Calculated properties

crystal & space group & functional & result \\
\hline
GaO & Imm2 & r²SCAN & volume of the conventional unit cell 122.4 Å³; number of atoms in the cell 8 \\
Ta2Ti2GeSi & P4mm & HISS+SOC & volume of the unit cell 93.83 Å³; number of formula units Z 1 \\
lutecium & R$\bar{3}$m & r²SCAN & unit cell volume (hexagonal axes) 261.4 Å³; number of atoms in the cell 9 \\
tetragonal Heusler Mn$_{2}$RhSn & - & r²SCAN & unit cell volume (8 atoms) 125.6 Å³ \\
Zn$_{4}$NSbBr$_{2}$ & I$\bar{4}$m2 & PBE+D3 & volume of the unit cell (16 atoms) 317.6 Å³ \\
TaMoRuCo$_{5}$ & Pmm2 & r²SCAN & unit cell volume 95.73 Å³; number of atoms in the cell 8 \\
Ag4Mn3O8 & P4332 & r²SCAN+U & cell volume V 736.8 Å³; number of atoms in the cell 60 \\
lutetium orthoborate & R3 & r²SCAN & volume of the conventional unit cell (hexagonal axes, Z = 6) 367.8 Å³ \\